Calculated properties

InAl₄P₄Sb in R3m, No. 160 | PET-OMat-S (machine-learned potential) | lowest optical phonon at the zone centre (negative if imaginary) 39.08 cm⁻¹
LaScTcO₆ in C2, No. 5 | r²SCAN | energy above hull 68 meV/atom | cohesive energy 6.26 eV/atom | density 5.21 g/cm³
Ni₂Ga₂Ge in P3̄m1, No. 164 | r²SCAN | field gradient Vzz (Ni) -0.20 ×10²¹ V/m² | field gradient's asymmetry (Ni) 0.00 | quadrupole coupling size (Ni) 0.782 MHz | highest NQR line (Ni) 0.391 MHz | field gradient Vzz (Ga) -5.83 ×10²¹ V/m² | field gradient's asymmetry (Ga) 0.00
praseodymium pentaphosphide in P2₁/m, No. 11, electrons | r2SCAN+SOC (remark: The undoped crystal's own electrons and holes change the coefficient by 10 μV/K or more up to 10¹⁸ per cm³ at 300 K, up to 10¹⁹ at 600 K and up to 10²⁰ at 900 K, and the second set's often at heavier doping and lower temperature too. Those values hang on the gap, and on giving electrons and holes the same relaxation time. r2SCAN usually makes a gap too narrow. In the DFT code and without spin-orbit coupling, HSE06 gives these bands a gap of 0.53 eV) | Seebeck coefficient at 900 K (doping 1e+18 per cm³) -54 μV/K | Seebeck coefficient at 900 K (doping 1e+19 per cm³) -80 μV/K | Seebeck coefficient at 900 K (doping 1e+20 per cm³) -154 μV/K
Mg₃Te₂Se in Cc, No. 9, F_Se defect | r2SCAN+rVV10 with HSE06 band edges | zero phonon line (hole capture at charge 0) 2.32 eV | relaxation energy (hole capture at charge 0) 1.14 eV | mean phonon energy (hole capture at charge 0) 22 meV | lower bound on the Huang Rhys factor (hole capture at charge 0) 52.4 | classical barrier to nonradiative capture (hole capture at charge 0) 0.31 eV | emission peak if radiative (hole capture at charge 0) 1.18 eV
BeSiB in F-43m | AM05 | density of states within about 0.2 eV of the Fermi level 0.363 states/eV per atom | mean Fermi velocity 9.679 10⁵ m/s | Drude plasma energy (mean over directions) 10.11 eV | resistivity times mean free path, ρλ (mean over directions) 5.147 10⁻¹⁶ Ω m²
MgSn3Br8 in C222 | r2SCAN+rVV10 | formation energy -0.99 eV per atom
B₂₅.₄Mg₂₂.₅O₃₅.₅N₁₆.₇ glass | r2SCAN+rVV10 (remark: a learned potential made the glass) | mean Born charge (B) 1.94 e | mean Born charge (Mg) 2.03 e | mean Born charge (N) -1.99 e | mean Born charge (O) -1.74 e
Ba₂YS₃ in P3̄m1, No. 164 | r2SCAN+rVV10 | formation energy -2.37 eV per atom
Sc₂MoN₃ in P6₃/mmc, No. 194 | r²SCAN | volume 10.7 Å³ per atom
Ti₃TlC in Pm3̄m, No. 221 | r²SCAN | formation energy -0.53 eV per atom
Li₅Tl₂ in R3̄m, No. 166 | PBEsol+SOC | phonon energy below which half of the resistivity at 77 K lies 5.4 meV
Ba₂AgSe₃ in Cmcm, No. 63 | r2SCAN+rVV10 | mean Bader charge (Ag) 0.17 e | mean Bader charge (Ba) 1.44 e | mean Bader charge (Se) -1.02 e
Gd₂C₂BrCl in Cm, No. 8 | r2SCAN+rVV10 | net magnetic moment 0.00 μB per atom
Hf2SnS6 in P-31m, sheet, 1 layer | HSE06+D3 | cleavage energy 0.22 J/m²
lithium metatantalate in Cmcm, No. 63 | r²SCAN | electron density of states mass 1.0 m_e | effective density of conduction states at 300 K 2.6e+19 per cm³ | distance to the next conduction band 0.24 eV | hole mass 2.3 m_e | hole density of states mass 4.4 m_e | effective density of valence states at 300 K 2.3e+20 per cm³
stannite Cu₂HgGeS₄ in I4̄2m, No. 121, under uniaxial strain of -0.75% in the [110] direction | r²SCAN | lattice constant a 5.486 Å | lattice constant c 10.55 Å | density 5.530 g/cm³ | mean distance to the nearest neighbour 2.302 Å | shortest distance from Cu to its first shell of neighbours 2.296 Å | longest distance from Cu to its first shell of neighbours 2.297 Å [experiment: unstrained Cu2HgGeS4 (stannite, I-42m): a = 5.49, c = 10.55 Å (300 K), density = 5.53 g/cm³ (300 K, X-ray)]
Fe2ZrS7 in Pmn21 | r2SCAN+rVV10 | formation energy -0.87 eV per atom
Mn₅Pt₂PdNi₂ in P4/mmm, No. 123 | MS-B86bl | net magnetic moment 2.24 μB per atom
SrAu2Zn3 in C2/m | r²SCAN | reflectance (450 nm) 71 % | reflectance (550 nm) 70 % | reflectance (633 nm) 72 % | reflectance (650 nm) 73 %
Pu₂O₅ in C2/c, No. 15 | r²SCAN | energy above hull 31 meV/atom | cohesive energy 6.00 eV/atom | density 8.43 g/cm³ | formation energy with spin-orbit coupling -3.110 eV/atom
Zn3InAlSe6 in R3, holes | HSE06+SOC | Seebeck coefficient at 900 K (doping 1e+18 per cm³) 663 μV/K | Seebeck coefficient at 900 K (doping 1e+19 per cm³) 466 μV/K | Seebeck coefficient at 900 K (doping 1e+20 per cm³) 275 μV/K | Seebeck coefficient at 900 K (doping 1e+21 per cm³) 120 μV/K
GeBi₂Te₄ in R3̄m, No. 166, Zn_Bi defect, 1/8 substitution | HSE06 | computed widest gap near the Fermi level 1.094 eV | computed gap between filled and empty levels 0.000 eV [experiment: undoped GeBi2Te4 (R-3m): optical gap = 0.23 eV (298 K)]
B₂NP in Pmn2₁, No. 31, pressurized to 3 GPa | r²SCAN | computed band gap 0.55 eV